DFT results

| Compound | Symmetry | Case | Functional | Remark | Result | experimental value |
|---|---|---|---|---|---|---|
| tetragonal BiCu2AlS4 | I-42m | - | HSE | - | calculated electronic band gap 1.2 eV | - |
| BaCaZr2O6 | Pmn21 | - | r²SCAN | - | net spin moment 0.0 μB/atom | - |
| fersmite (calcium metaniobate) | - | n-type carriers | r2SCAN + SOC | The electrons are so heavy that they may hop rather than move in bands, which the calculation assumes | maximum power factor divided by relaxation time at 300 K 13 ×10¹⁰ W/(m K² s); maximum power factor divided by relaxation time at 600 K 17 ×10¹⁰ W/(m K² s); maximum power factor divided by relaxation time at 900 K 17 ×10¹⁰ W/(m K² s) | - |
| trigonal CoPt2Si6 | P-3m1 | - | GGA-PBEsol | - | K0 171 GPa | - |
| orthorhombic LuCoGe | Pnma | - | r²SCAN | - | elastic stiffness constant C11 199 GPa; elastic stiffness constant C12 42.1 GPa; elastic stiffness constant C13 62.5 GPa; elastic stiffness constant C22 221 GPa; elastic stiffness constant C23 85.3 GPa; elastic stiffness constant C33 172 GPa | - |
| rhombohedral Ti2FeNiSb2 | R3m | n-type carriers | r2SCAN + SOC | The undoped crystal's own electrons and holes change the coefficient by 10 μV/K or more up to 10¹⁹ per cm³ at 900 K, and the second set's often at heavier doping and lower temperature too. Those values hang on the gap, and on giving electrons and holes the same relaxation time. HSE06 gives these bands a gap of 1.50 eV | S at carrier concentration 1e+18 cm⁻³ and T = 900 K -16 μV K⁻¹; S at carrier concentration 1e+19 cm⁻³ and T = 900 K -588 μV K⁻¹; S at carrier concentration 1e+20 cm⁻³ and T = 900 K -466 μV K⁻¹; S at carrier concentration 1e+21 cm⁻³ and T = 900 K -269 μV K⁻¹ | - |
| D0a TiCu3 | - | -1% strain applied along the [010] axis | r2SCAN+D3(BJ)-ATM | - | N(E) within ~0.2 eV of EF 0.615 states/eV per atom; strain energy 0.538 meV per atom; applied uniaxial stress (σ > 0 for tension) -1.453 GPa | - |
| monoclinic BiNbO4 (bismuth niobate) | C2/c | - | GW (G0W0 from r2SCAN) | - | calculated electronic band gap 3.9 eV | BiNbO4 (phase not stated): band gap = 2.6 eV |